First-principles data

Formula & Space group & Case & Method & Remark & Result \\
\hline
BiNiSe & P213 & - & DFT-r2SCAN & - & plasma energy 2.7 eV; root mean square Fermi speed 0.31 ×10⁶ m/s; states of both spins at Fermi level 0.61 per eV per atom; electron phonon coupling lambda 0.30; transport electron phonon coupling 0.31; phonon energy below which half of the transport coupling lies 15 meV \\
leiteite ZnAs$_{2}$O$_{4}$ & - & Zn$_{As}$, 4e (0.01, 0.73, 0.09) & r²SCAN+rVV10 with HSE06 band edges & further charges may be stable & unpaired electrons (charge 0) 1; unpaired electrons (charge -1) 0.00 \\
ZnTe & P6$_{3}$mc, No. 186 & p-type transport & r²SCAN + spin-orbit coupling & - & Seebeck coefficient at 600 K (doping 1e+18 per cm³) 543 μV/K; Seebeck coefficient at 600 K (doping 1e+19 per cm³) 346 μV/K; Seebeck coefficient at 600 K (doping 1e+20 per cm³) 164 μV/K; Seebeck coefficient at 600 K (doping 1e+21 per cm³) 50 μV/K \\
K$_{2}$NaNpBr$_{8}$ & P2/m, No. 10 & - & r²SCAN+rVV10 & - & electron density of states mass 14 m_e; effective density of conduction states at 300 K 1.4e+21 per cm³; distance to the next conduction band of its spin 0.61 eV; hole mass 19 m_e; hole density of states mass 12 m_e; effective density of valence states at 300 K 1e+21 per cm³ \\